Simulation summary

luzonite-type In<sub>3</sub>GaAs<sub>4</sub> in P-43m, no. 215 by r2SCANh -> conventional cell volume 213.8 Å³, number of formula units Z 1, volume per atom 26.73 Å³
W5TiN6 in P3m1 by HSE06 -> unit cell volume 139.2 Å³, number of atoms in the cell 12
LaLuNb<sub>2</sub>O<sub>8</sub> in I-4, no. 82 by r2SCAN -> unit-cell volume 311.8 Å³, number of atoms in the cell 24, volume per atom 12.99 Å³
half-Heusler LuNiSb in F-43m, no. 216 by PBEsol -> unit cell volume 235.6 Å³, number of atoms in the cell 12, volume per atom 19.63 Å³
RbHP<sub>2</sub>O<sub>6</sub> in Cc, no. 9 by r2SCAN -> unit cell volume 371.2 Å³, number of atoms in the cell 40
Hf<sub>2</sub>GaB<sub>6</sub> in P6/mmm, no. 191 by MS2 -> unit cell volume 87.57 Å³, number of atoms in the cell 9
Cu<sub>2</sub>SiP<sub>2</sub> in I-42d, no. 122 by r2SCAN -> unit-cell volume (Z = 4) 313.0 Å³
ZnHg<sub>2</sub>Cu<sub>3</sub> in P-3m1, no. 164 by PBEsol -> volume of the conventional unit cell 88.15 Å³, number of atoms in the cell 6